First-principles data

Q: What does PBE+U give for Eu2Zn2P3 [C2/m]?
A: The net magnetic moment is 14.0 μB/formula unit.

Q: What does r2SCAN give for tetragonal TlLiSe2 [I-42d, no. 122]?
A: The total magnetic moment is 0.00 μB/formula unit.